With r2SCAN+U, we obtain for C6 Ni2 O15 Rb2 (#167) a theoretical density of 2.91 g/cm³ and an energy relative to the most stable decomposition products of 57 meV/atom.